Calculated properties

According to r2SCAN, O9TlV3 (C2/c, #15) has a net moment of 0.00 μB/formula unit.
According to r²SCAN+rVV10, cesium tetraiodoaluminate (P21/m, #11) has a net magnetic moment of 0.00 μB per formula unit.
At the PBE+U level, Cs2CaV2O7 (I4/mmm) shows a total magnetic moment of 0.00 μB per formula unit.
According to LDA, AgNi2S4V (P-42m, #111) (remark: other calculations of this phase find no net moment) has a magnetic moment per formula unit of 1.65 μB.